DFT results

According to an optimally tuned hybrid (PBE-based, with a spin-orbit correction), AlInCu2S4 (space group I-4, #82) has a computed smallest vertical gap minus fundamental gap at the optimally tuned hybrid level of 0.00 eV.
According to an optimally tuned hybrid (PBE-based, with a spin-orbit correction), PaCsS3 (space group Pm-3m, #221) has a computed smallest vertical gap minus fundamental gap at the optimally tuned hybrid level of 0.00 eV.
According to an optimally tuned hybrid (PBE-based), BeNa2B2O5 (space group C2/c, #15) has a computed smallest vertical gap minus fundamental gap at the optimally tuned hybrid level of 0.06 eV, an optimally tuned αSR of 38.0 % and a quadratic spread of the Wannier function used to tune the functional of 0.90 Å².